Calculated properties

Compound  Space group  System  Theory  Remark  Result
Ru2HfGe  Fm-3m  -  r2SCAN  -  average Bader volume per Ru atom 17.1 Å³; average Bader volume per Hf atom 11.8 Å³; average Bader volume per Ge atom 14.0 Å³
TiNi2Al  Fm-3m  -  r2SCAN  -  electronic DOS in a window of about ±0.2 eV centered on the Fermi energy 0.780 states/eV per atom; ⟨v_F⟩ 3.366 10⁵ m/s
C18H18O2S2  No. 14  -  r²SCAN+rVV10  -  ΔH_f -0.13 eV per atom
LaOS  Cmce  (311) surface  r2SCAN  -  γ_surf 0.69 J/m²
tetragonal TaNi3  -  -  r2SCAN  -  Ta 5d projected DOS at the Fermi level (states/eV per Ta atom) 0.42; Ni 3d projected DOS at the Fermi level (states/eV per Ni atom) 0.24
CaSc2Pd3  P4/mmm  -  r2SCAN  -  phonon energy at 50% accumulation of the 77 K electrical resistivity 9.3 meV
perovskite strontium hafnium sulfide  No. 62  -  r²SCAN with spin–orbit coupling  -  a-axis Seebeck coefficient α_a (undoped, T = 900 K) -626 uV/K; intrinsic Seebeck coefficient along the b axis at 900 K -655 uV/K; intrinsic Seebeck coefficient along the c axis at 900 K -444 uV/K
Na2HfSO6  No. 148  -  HISS+SOC  -  V/N 9.9 A^3/atom
Sc2Pd5Au5  C2/m  -  r2SCAN  metallic, and in good metals electrons carry most of the heat  K/G 3.31; compressional wave velocity 4.01 km/s; v_t 1.86 km/s; Debye velocity 2.10 km/s; Debye temperature (Θ_D) 245 K; amorphous limit of the lattice thermal conductivity 0.66 W/(m K)
Sr2Ti13O22  No. 5  -  r²SCAN+U shifted to the HSE06 gap  -  refractive index at 589 nm at 26° to the c axis 2.80; index of refraction along b at a wavelength of 589 nm 3.35; principal refractive index at 589 nm (26° from a) 3.37
yttrium oxytungstate  No. 13  Va_W^0, W-rich  r2SCAN  -  defect formation energy without geometry optimisation 19.39 eV; variation of the total magnetic moment 0.0 Bohr magnetons
CaPd2SbH  Cmcm  -  r2SCAN  -  number of electrons in occupied 1s states per H atom 1.3; occupied H 1s band center relative to the Fermi level -5.69 eV
AgSnGeO5  No. 15  -  r2SCAN  -  energy offset ΔE to the next same-spin valence band 0.00 eV
scheelite-type silver pertechnetate  -  -  r2SCAN  -  Ag-projected mean phonon frequency 74 1/cm; Tc-projected mean phonon frequency 285 1/cm; O-projected mean phonon frequency 426 1/cm
Sc3Ir2Cu  No. 123  -  r2SCAN  -  principal component of the electric field gradient at the copper site 0.75 ×10²¹ V/m²; copper electric field gradient (EFG) asymmetry parameter 0.00; absolute value of the nuclear quadrupole coupling constant of copper 4.01 MHz; highest Cu NQR frequency 2.01 MHz
MgAs4  No. 92  -  r2SCAN  -  Mg-projected mean phonon frequency 203 1/cm; As-projected mean phonon frequency 169 1/cm
ScIn2AlN4  No. 65  at 6 GPa  HSE06  -  calculated energy band gap 2.45 eV
Co2RuIr2  No. 164  99Ru Mössbauer spectrum  r2SCAN  -  chemical isomer shift of Ru relative to ruthenium metal -0.07 mm/s; ruthenium nuclear quadrupole coupling e²Qq 0.04 mm/s; principal component of the electric field gradient at the ruthenium site 0.58 ×10²¹ V/m²; ruthenium electric field gradient (EFG) asymmetry parameter 0.00
YPaGe2O8  I-4m2  -  r2SCAN  -  electron effective mass along the c axis 16 m0
Ca2LaPd  No. 63  -  r2SCAN  -  elastic shear modulus 13.9 GPa; tensile modulus 35.6 GPa; Poisson's coefficient ν 0.28; density 4.15 g cm⁻³; bulk modulus −V(∂P/∂V) 26.3 GPa; elastic anisotropy index Aᵁ 0.50
Cu3Pt  No. 139  -  r2SCAN  -  electronic DOS in a window of about ±0.2 eV centered on the Fermi energy 0.315 states/eV per atom; ⟨v_F⟩ 7.762 10⁵ m/s; direction-averaged ω_p 6.572 eV; Drude ħω_p (ab-plane component) 6.408 eV; Drude ħω_p (c-axis component) 6.890 eV; ρ_0λ averaged over transport directions 9.564 10⁻¹⁶ Ω m²
In(101) coating on LiNbO3(11−20)  -  -  r²SCAN+rVV10 with HSE06 band edges  -  Schottky barrier to the conduction band 0.52 eV
Sr2Pd4As3P  No. 115  -  r2SCAN  -  minimum Pd–As interatomic distance 2.48 Å; minimum Pd–P interatomic distance 2.48 Å; minimum Sr–As interatomic distance 3.30 Å
La3N2  P-3m1  -  r²SCAN+rVV10  -  ε_2 at 3 eV excluding the intraband (Drude) term 4.3; ε_2 at 5 eV excluding the intraband (Drude) term 5.9